Task: estimate the r²SCAN result for the potassium mercury aluminum fluoride KHgAlF6 (space group P-31c, #163).
Answer: energy above hull 32 meV/atom, cohesive energy 4.07 eV/atom, density 4.39 g/cm³ and formation energy with spin-orbit coupling -2.935 eV/atom

Q: What does r²SCAN give for LiAlSi2O6 (space group P21/c, #14)?
A: The energy above hull is 7 meV/atom, the cohesive energy is 6.18 eV/atom and the density is 3.20 g/cm³.
When LiAlSi2O6 (spodumene, C2/c) is measured, the density is 3.18 g/cm³ (specific gravity).

Q: What does r²SCAN+rVV10 give for the calcium bismuth sulfide Ca4Bi2S (space group I41/acd, #142)?
A: The energy above hull is 64 meV/atom, the cohesive energy is 3.83 eV/atom, the density is 4.59 g/cm³ and the formation energy with spin-orbit coupling is -1.379 eV/atom.

Task: estimate the r²SCAN result for Ca3ZnO4 (space group P4/mmm).
Answer: energy above hull 84 meV/atom, cohesive energy 5.13 eV/atom and density 4.04 g/cm³

Task: estimate the r²SCAN result for Rb2SnF6 (space group P-3m1).
Answer: energy above hull 0.0 meV/atom, cohesive energy 4.11 eV/atom, density 4.43 g/cm³ and formation energy with spin-orbit coupling -2.997 eV/atom

Task: estimate the r²SCAN+rVV10 result for the francium potassium bromide FrK2Br3 (space group P-3m1, #164).
Answer: energy above hull 29 meV/atom, density 3.80 g/cm³ and formation energy with spin-orbit coupling -1.953 eV/atom

Task: estimate the r²SCAN result for the copper platinum fluoride CuPtF6 (space group Cc, #9).
Answer: energy above hull 0.0 meV/atom, cohesive energy 3.51 eV/atom, density 6.47 g/cm³ and formation energy with spin-orbit coupling -1.671 eV/atom

Task: estimate the r²SCAN result for the yttrium molybdenum oxide Y2Mo3O12 (space group C2/c, #15).
Answer: energy above hull 0.0 meV/atom, cohesive energy 6.21 eV/atom and density 4.80 g/cm³
Experiment gives Y2Mo3O12 (tetragonal, P-421m) a density of 4.79 g/cm³.